Simulation summary

Ac4CuO7 in C2/m, #12 was studied in r²SCAN, where its mean electron effective mass equals 1.20 electron masses.
Ba2MnSe3 in Pnma, #62 was studied in HSE06, where its calculated least direct gap equals 2.53 eV.